Computed values

DFT-PBEsol predicts that wurtzite AlN (P63mc) has a conventional cell volume of 41.84 Å³, a number of formula units Z of 2 and a volume per atom of 10.46 Å³.
DFT-PBEsol gives Zn₂IrSr (R3m, No. 160) a cell volume V (hexagonal axes) of 258.6 Å³, a number of formula units Z of 3 and a volume per atom of 21.55 Å³.
EAM (force field) predicts that Pt₅Co (Amm2, No. 38) has a volume of the unit cell of 173.6 Å³ and a number of atoms in the cell of 12.
DFT-r2SCAN predicts that NiCo₃Hf₂ (R3̄m, No. 166) has a unit-cell volume (hexagonal axes) of 245.9 Å³, a number of atoms in the cell of 18 and a volume per atom of 13.66 Å³.
WC gives PbZrCaSrO₆ (R3, No. 146) a volume of the conventional unit cell (hexagonal axes, Z = 3) of 425.0 Å³.
DFT-r2SCAN predicts that Ta₃GeSi₅ (C2, No. 5) has a volume of the conventional unit cell of 264.1 Å³ and a number of atoms in the cell of 18.
DFT-r2SCAN predicts that Zn₂AuPt₅ (Pbam, No. 55) has a unit cell volume (Z = 2) of 241.0 Å³.
DFT-r2SCAN gives Na2SnGeI6 (R3) (remark: doubtful: this method may have relaxed the cell to another structure than the given one) a cell volume (hexagonal axes) of 1221 Å³ and a number of formula units Z of 3.